Computed values

PBE+D3(BJ) gives HfS2Se2Sn (Pm) a unit-cell volume (Z = 1) of 143.4 Å³. DFT-PBEsol gives intermetallic TaCuGa2 (P4/mmm) a unit cell volume of 58.15 Å³ and a number of formula units Z of 1. vdW-DF-cx predicts that 1T-titanium diselenide has a conventional cell volume (Z = 1) of 62.76 Å³. DFT-PBEsol gives Hf3TaSiGe (Ama2) a unit cell volume of 426.2 Å³ and a number of atoms in the cell of 24. DFT-r2SCAN predicts that ThGeO4 (I41/amd) has a unit cell volume of 345.4 Å³ and a number of formula units Z of 4. DFT-PBEsol gives copper gallium telluride (CuGa2Te4) (P-42m) a unit cell volume of 198.4 Å³, a number of formula units Z of 1 and a volume per atom of 28.35 Å³. SCAN predicts that A15 PdV3 has a cell volume V (Z = 2) of 107.5 Å³. DFT-r2SCAN predicts that GePt2SiZr2 (R3m) has a unit cell volume (hexagonal axes, 18 atoms) of 346.9 Å³.